{"formula": "BaSi3", "sg": "P63/mmc", "xc": "r2SCAN meta-GGA", "bare intraband plasma frequency ħω_p [eV]": 6.02, "lowest principal unscreened plasma frequency [eV]": 2.77, "lowest-energy plasmon [eV]": 12.31, "fraction of incident sunlight absorbed by an opaque specimen [%]": 48, "energy width ΔE of the hyperbolic window [eV]": 0.89}
{"formula": "Ba₂Cd₃In", "sg": "#8", "xc": "r2SCAN meta-GGA", "bare intraband plasma frequency ħω_p [eV]": 2.75, "lowest principal unscreened plasma frequency [eV]": 2.25, "lowest-energy plasmon [eV]": 8.35, "plasmonic figure of merit −ε′/ε″ at 633 nm": 0.33, "fraction of incident sunlight absorbed by an opaque specimen [%]": 42, "fraction of daylight transmitted by a 10-nm-thick film [%]": 34}
{"formula": "CuSc₅Se₄", "sg": "#87", "xc": "r2SCAN meta-GGA", "bare intraband plasma frequency ħω_p [eV]": 1.96, "lowest principal unscreened plasma frequency [eV]": 1.62, "lowest-energy plasmon [eV]": 11.41, "plasmonic figure of merit −ε′/ε″ at 633 nm": 0.05, "fraction of incident sunlight absorbed by an opaque specimen [%]": 54, "fraction of daylight transmitted by a 10-nm-thick film [%]": 50}
{"formula": "Y₂Ga₃Al₂", "sg": "#63", "xc": "r2SCAN meta-GGA", "bare intraband plasma frequency ħω_p [eV]": 3.72, "lowest principal unscreened plasma frequency [eV]": 2.34, "lowest-energy plasmon [eV]": 14.24, "plasmonic figure of merit −ε′/ε″ at 633 nm": 0.01, "fraction of incident sunlight absorbed by an opaque specimen [%]": 39, "fraction of daylight transmitted by a 10-nm-thick film [%]": 15}
{"formula": "MgAg₃Ga₃", "sg": "#148", "xc": "r2SCAN meta-GGA", "bare intraband plasma frequency ħω_p [eV]": 5.18, "lowest principal unscreened plasma frequency [eV]": 4.88, "lowest-energy plasmon [eV]": 11.89, "fraction of incident sunlight absorbed by an opaque specimen [%]": 37, "fraction of daylight transmitted by a 10-nm-thick film [%]": 12, "energy width ΔE of the hyperbolic window [eV]": 0.00}
{"formula": "CaPd₆Ga₄", "sg": "#187", "xc": "r2SCAN meta-GGA", "bare intraband plasma frequency ħω_p [eV]": 3.99, "lowest principal unscreened plasma frequency [eV]": 3.89, "plasmonic figure of merit −ε′/ε″ at 633 nm": 0.37, "fraction of incident sunlight absorbed by an opaque specimen [%]": 38, "fraction of daylight transmitted by a 10-nm-thick film [%]": 29, "energy width ΔE of the hyperbolic window [eV]": 0.00}
{"formula": "La₈AuGa₂", "sg": "#12", "xc": "r2SCAN meta-GGA", "bare intraband plasma frequency ħω_p [eV]": 2.16, "lowest principal unscreened plasma frequency [eV]": 1.75, "lowest-energy plasmon [eV]": 11.56, "plasmonic figure of merit −ε′/ε″ at 633 nm": 0.38, "fraction of incident sunlight absorbed by an opaque specimen [%]": 34, "fraction of daylight transmitted by a 10-nm-thick film [%]": 20}
{"formula": "BaPt₂GaGe", "sg": "#129", "xc": "r2SCAN meta-GGA", "bare intraband plasma frequency ħω_p [eV]": 4.48, "lowest principal unscreened plasma frequency [eV]": 3.28, "lowest-energy plasmon [eV]": 12.35, "plasmonic figure of merit −ε′/ε″ at 633 nm": 0.37, "fraction of incident sunlight absorbed by an opaque specimen [%]": 38, "fraction of daylight transmitted by a 10-nm-thick film [%]": 35}
{"formula": "W2RhIr", "sg": "Pmm2", "xc": "r2SCAN meta-GGA", "bare intraband plasma frequency ħω_p [eV]": 6.57, "lowest principal unscreened plasma frequency [eV]": 6.20, "fraction of incident sunlight absorbed by an opaque specimen [%]": 40, "fraction of daylight transmitted by a 10-nm-thick film [%]": 19, "energy width ΔE of the hyperbolic window [eV]": 0.00, "mean interband ε″ (800–2500 nm)": 25}
{"formula": "MgIn₄Ga₄", "sg": "#139", "xc": "r2SCAN meta-GGA", "bare intraband plasma frequency ħω_p [eV]": 8.38, "lowest-energy plasmon [eV]": 12.14, "plasmonic figure of merit −ε′/ε″ at 633 nm": 2.5, "fraction of incident sunlight absorbed by an opaque specimen [%]": 10, "fraction of daylight transmitted by a 10-nm-thick film [%]": 11, "energy width ΔE of the hyperbolic window [eV]": 0.00}
{"formula": "NbAs", "sg": "Pnma", "xc": "r2SCAN meta-GGA", "bare intraband plasma frequency ħω_p [eV]": 2.91, "lowest principal unscreened plasma frequency [eV]": 2.49, "lowest-energy plasmon [eV]": 20.92, "fraction of incident sunlight absorbed by an opaque specimen [%]": 49, "fraction of daylight transmitted by a 10-nm-thick film [%]": 24, "energy width ΔE of the hyperbolic window [eV]": 0.00}
{"formula": "WRh2Ir", "sg": "Cmcm", "xc": "r2SCAN meta-GGA", "bare intraband plasma frequency ħω_p [eV]": 4.69, "lowest principal unscreened plasma frequency [eV]": 4.21, "fraction of incident sunlight absorbed by an opaque specimen [%]": 38, "fraction of daylight transmitted by a 10-nm-thick film [%]": 8, "energy width ΔE of the hyperbolic window [eV]": 0.00, "mean interband ε″ (800–2500 nm)": 39}
{"formula": "YNiZnGa₂", "sg": "#119", "xc": "r2SCAN meta-GGA", "bare intraband plasma frequency ħω_p [eV]": 5.50, "lowest principal unscreened plasma frequency [eV]": 5.32, "lowest-energy plasmon [eV]": 14.26, "plasmonic figure of merit −ε′/ε″ at 633 nm": 0.16, "fraction of incident sunlight absorbed by an opaque specimen [%]": 40, "fraction of daylight transmitted by a 10-nm-thick film [%]": 39}
{"formula": "BaSrAl", "sg": "#107", "xc": "r2SCAN meta-GGA", "bare intraband plasma frequency ħω_p [eV]": 3.10, "lowest principal unscreened plasma frequency [eV]": 2.40, "lowest-energy plasmon [eV]": 8.68, "plasmonic figure of merit −ε′/ε″ at 633 nm": 0.59, "fraction of incident sunlight absorbed by an opaque specimen [%]": 43, "fraction of daylight transmitted by a 10-nm-thick film [%]": 47}
{"formula": "Ti3P-type Nb₃Si", "sg": "#86", "xc": "r2SCAN meta-GGA", "bare intraband plasma frequency ħω_p [eV]": 1.99, "lowest-energy plasmon [eV]": 20.55, "fraction of incident sunlight absorbed by an opaque specimen [%]": 39, "fraction of daylight transmitted by a 10-nm-thick film [%]": 18, "energy width ΔE of the hyperbolic window [eV]": 0.00, "mean interband ε″ (800–2500 nm)": 54}
{"formula": "SrPtGeSi2", "sg": "I4mm", "xc": "r2SCAN meta-GGA", "bare intraband plasma frequency ħω_p [eV]": 4.57, "lowest principal unscreened plasma frequency [eV]": 3.85, "lowest-energy plasmon [eV]": 15.79, "fraction of incident sunlight absorbed by an opaque specimen [%]": 43, "fraction of daylight transmitted by a 10-nm-thick film [%]": 33, "energy width ΔE of the hyperbolic window [eV]": 0.00}
{"formula": "TiV₂Al", "sg": "#216", "xc": "r2SCAN meta-GGA", "bare intraband plasma frequency ħω_p [eV]": 3.19, "lowest-energy plasmon [eV]": 7.74, "fraction of incident sunlight absorbed by an opaque specimen [%]": 46, "fraction of daylight transmitted by a 10-nm-thick film [%]": 24, "mean interband ε″ (800–2500 nm)": 27}
{"formula": "rutile-type rhodium dioxide", "xc": "r2SCAN meta-GGA", "bare intraband plasma frequency ħω_p [eV]": 3.11, "lowest principal unscreened plasma frequency [eV]": 2.93, "lowest-energy plasmon [eV]": 10.09, "fraction of incident sunlight absorbed by an opaque specimen [%]": 64, "fraction of daylight transmitted by a 10-nm-thick film [%]": 58, "energy width ΔE of the hyperbolic window [eV]": 0.00}
{"formula": "Mg₅RuZn₆", "sg": "#65", "xc": "r2SCAN meta-GGA", "bare intraband plasma frequency ħω_p [eV]": 4.72, "lowest principal unscreened plasma frequency [eV]": 3.57, "lowest-energy plasmon [eV]": 12.69, "plasmonic figure of merit −ε′/ε″ at 633 nm": 0.34, "fraction of incident sunlight absorbed by an opaque specimen [%]": 32, "fraction of daylight transmitted by a 10-nm-thick film [%]": 15}
{"formula": "ordered Mo₃Ga₀.₅Al₀.₅", "sg": "#200", "xc": "r2SCAN meta-GGA", "bare intraband plasma frequency ħω_p [eV]": 4.25, "lowest-energy plasmon [eV]": 21.50, "fraction of incident sunlight absorbed by an opaque specimen [%]": 38, "fraction of daylight transmitted by a 10-nm-thick film [%]": 14, "mean interband ε″ (800–2500 nm)": 54}
{"formula": "Li₄Mg₂HgGa", "sg": "#115", "xc": "r2SCAN meta-GGA", "bare intraband plasma frequency ħω_p [eV]": 6.05, "lowest principal unscreened plasma frequency [eV]": 5.61, "lowest-energy plasmon [eV]": 2.07, "energy width of the transparent range above the plasmon [eV]": 0.00, "plasmonic figure of merit −ε′/ε″ at 633 nm": 1.4, "fraction of incident sunlight absorbed by an opaque specimen [%]": 29}
{"formula": "Pd₅Ag₂Au₂", "sg": "#2", "xc": "r2SCAN meta-GGA", "bare intraband plasma frequency ħω_p [eV]": 4.55, "lowest principal unscreened plasma frequency [eV]": 3.94, "plasmonic figure of merit −ε′/ε″ at 633 nm": 0.41, "fraction of incident sunlight absorbed by an opaque specimen [%]": 35, "fraction of daylight transmitted by a 10-nm-thick film [%]": 27, "energy width ΔE of the hyperbolic window [eV]": 0.00}
{"formula": "La2Ir2Si2C", "sg": "C2/m", "xc": "r2SCAN meta-GGA", "bare intraband plasma frequency ħω_p [eV]": 3.00, "lowest principal unscreened plasma frequency [eV]": 2.14, "lowest-energy plasmon [eV]": 15.17, "fraction of incident sunlight absorbed by an opaque specimen [%]": 52, "fraction of daylight transmitted by a 10-nm-thick film [%]": 28, "energy width ΔE of the hyperbolic window [eV]": 0.00}
{"formula": "La₃Pt₂Zn₂Ge₄", "sg": "#71", "xc": "r2SCAN meta-GGA", "bare intraband plasma frequency ħω_p [eV]": 2.96, "lowest principal unscreened plasma frequency [eV]": 2.33, "lowest-energy plasmon [eV]": 13.31, "fraction of incident sunlight absorbed by an opaque specimen [%]": 50, "fraction of daylight transmitted by a 10-nm-thick film [%]": 24, "energy width ΔE of the hyperbolic window [eV]": 0.00}
{"formula": "Sr₂Au₃Al₄Ge", "sg": "#115", "xc": "r2SCAN meta-GGA", "bare intraband plasma frequency ħω_p [eV]": 4.88, "lowest principal unscreened plasma frequency [eV]": 3.02, "lowest-energy plasmon [eV]": 12.57, "plasmonic figure of merit −ε′/ε″ at 633 nm": 0.50, "fraction of incident sunlight absorbed by an opaque specimen [%]": 34, "fraction of daylight transmitted by a 10-nm-thick film [%]": 31}
{"formula": "ScHf4Fe5", "sg": "P4/mmm", "xc": "r2SCAN meta-GGA", "bare intraband plasma frequency ħω_p [eV]": 3.99, "lowest principal unscreened plasma frequency [eV]": 3.64, "lowest-energy plasmon [eV]": 16.09, "fraction of incident sunlight absorbed by an opaque specimen [%]": 49, "fraction of daylight transmitted by a 10-nm-thick film [%]": 21, "energy width ΔE of the hyperbolic window [eV]": 0.00}
{"formula": "VCoGa₂", "sg": "#123", "xc": "r2SCAN meta-GGA", "bare intraband plasma frequency ħω_p [eV]": 3.51, "lowest-energy plasmon [eV]": 18.23, "plasmonic figure of merit −ε′/ε″ at 633 nm": 0.02, "fraction of incident sunlight absorbed by an opaque specimen [%]": 44, "fraction of daylight transmitted by a 10-nm-thick film [%]": 28, "mean interband ε″ (800–2500 nm)": 41}
{"formula": "ZrIn₃", "sg": "#139", "xc": "r2SCAN meta-GGA", "bare intraband plasma frequency ħω_p [eV]": 4.09, "lowest principal unscreened plasma frequency [eV]": 2.93, "lowest-energy plasmon [eV]": 12.95, "fraction of incident sunlight absorbed by an opaque specimen [%]": 41, "fraction of daylight transmitted by a 10-nm-thick film [%]": 12, "energy width ΔE of the hyperbolic window [eV]": 0.00}
{"formula": "SrMg₂Zn₃", "sg": "#63", "xc": "r2SCAN meta-GGA", "bare intraband plasma frequency ħω_p [eV]": 4.20, "lowest principal unscreened plasma frequency [eV]": 3.92, "lowest-energy plasmon [eV]": 10.92, "plasmonic figure of merit −ε′/ε″ at 633 nm": 0.65, "fraction of incident sunlight absorbed by an opaque specimen [%]": 28, "fraction of daylight transmitted by a 10-nm-thick film [%]": 22}
{"formula": "Y₆GeTe₂S₃", "sg": "#12", "xc": "r2SCAN meta-GGA", "bare intraband plasma frequency ħω_p [eV]": 3.36, "lowest principal unscreened plasma frequency [eV]": 3.11, "lowest-energy plasmon [eV]": 16.65, "fraction of incident sunlight absorbed by an opaque specimen [%]": 55, "fraction of daylight transmitted by a 10-nm-thick film [%]": 55, "energy width ΔE of the hyperbolic window [eV]": 0.00}
{"formula": "LaIr₂Si₂N", "sg": "#139", "xc": "r2SCAN meta-GGA", "bare intraband plasma frequency ħω_p [eV]": 4.12, "lowest principal unscreened plasma frequency [eV]": 3.94, "lowest-energy plasmon [eV]": 1.36, "energy width of the transparent range above the plasmon [eV]": 0.00, "fraction of incident sunlight absorbed by an opaque specimen [%]": 59, "fraction of daylight transmitted by a 10-nm-thick film [%]": 44}
{"formula": "FeIrCuGa", "sg": "#216", "xc": "r2SCAN meta-GGA", "bare intraband plasma frequency ħω_p [eV]": 5.30, "lowest-energy plasmon [eV]": 15.59, "plasmonic figure of merit −ε′/ε″ at 633 nm": 0.06, "fraction of incident sunlight absorbed by an opaque specimen [%]": 44, "fraction of daylight transmitted by a 10-nm-thick film [%]": 33, "mean interband ε″ (800–2500 nm)": 23}